Simulation summary

Within PBEsol, SrCuNiF6 (space group C2) is found to have a unit cell volume of 249.2 Å³ and a number of atoms in the cell of 18.

Within PBEsol, PtZn3 (space group Pmm2) is found to have a unit cell volume of 55.60 Å³, a number of atoms in the cell of 4 and a volume per atom of 13.90 Å³.

Within PBE, hexagonal Rh$_{3}$LaB$_{2}$ (space group #191) is found to have a unit cell volume (Z = 1) of 82.98 Å³.

Within LDA, cubic In$_{4}$Sb$_{3}$N (space group #215) is found to have a unit cell volume (Z = 1) of 226.1 Å³.

Within r²SCAN, monoclinic Hg$_{3}$K$_{6}$Rb$_{2}$O (space group #12) is found to have a unit cell volume (24 atoms) of 1110 Å³.

Within r²SCAN, Mg2PtSi (space group P63/mmc) is found to have a unit cell volume of 134.8 Å³ and a number of formula units Z of 2.

Sr2NiO4 (space group Cmce) was studied in r²SCAN, where its unit cell volume (Z = 4) equals 353.9 Å³.

trigonal WTi$_{2}$C$_{3}$ (space group #164) was studied in r²SCAN, where its unit cell volume equals 61.02 Å³ and its number of formula units Z equals 1.

trigonal In$_{3}$AgLa$_{2}$ (space group #156) was studied in HISS, where its unit cell volume (6 atoms) equals 166.7 Å³.

tetragonal GaPSe$_{4}$ (space group #82) was studied in r²SCAN, where its unit cell volume (12 atoms) equals 321.6 Å³.

Within PBEsol, ZnO2 (space group Pa-3) is found to have a unit cell volume (Z = 4) of 116.0 Å³.

rhombohedral PtKRbH$_{2}$ (space group #160) was studied in PBEsol, where its unit cell volume (hexagonal axes, 15 atoms) equals 390.2 Å³.

Within LDA, rhombohedral AlB$_{4}$N$_{4}$P (space group #160) is found to have a unit cell volume (hexagonal axes, 30 atoms) of 231.6 Å³.

Within r²SCAN, orthorhombic SnTa$_{5}$ (space group #65) is found to have a unit cell volume of 221.4 Å³, a number of atoms in the cell of 12 and a volume per atom of 18.45 Å³.

Within HSE06, ScGaN2 (space group P2/m) is found to have a unit cell volume (12 atoms) of 124.3 Å³.

Within r2SCAN+rVV10, monoclinic PdCuTl$_{2}$Cl$_{6}$ (space group #4) is found to have a unit cell volume (Z = 2) of 496.0 Å³.

cubic RbCsGeF$_{6}$ (space group #216) was studied in PBE, where its unit cell volume (Z = 4) equals 725.9 Å³ and its volume per atom equals 20.16 Å³.

Within r²SCAN, orthorhombic Pt$_{2}$YLa (space group #38) is found to have a unit cell volume of 189.5 Å³, a number of atoms in the cell of 8 and a volume per atom of 23.69 Å³.

Within MACE-MPA-0 (machine-learned potential), Sr2HfSiO6 (space group Fm-3m) is found to have a unit cell volume of 472.2 Å³ and a number of formula units Z of 4.

Within PET-OMAD-S (machine-learned potential), Al8GaSi (space group P1) (remark: doubtful) is found to have a unit cell volume of 159.8 Å³ and a number of atoms in the cell of 10.

tetragonal InMg$_{4}$AgLa (space group #123) was studied in PBEsol, where its unit cell volume (7 atoms) equals 169.7 Å³.

Within PBEsol, monoclinic zirconium ditelluride (space group #12) is found to have a unit cell volume (Z = 4) of 308.1 Å³.

tetragonal Mg$_{2}$NaKF$_{6}$ (space group #107) was studied in r²SCAN, where its unit cell volume equals 245.0 Å³ and its number of formula units Z equals 2.

Within N12, rhombohedral Ru$_{3}$Zr$_{2}$Si (space group #166) is found to have a unit cell volume (hexagonal axes, Z = 3) of 283.8 Å³.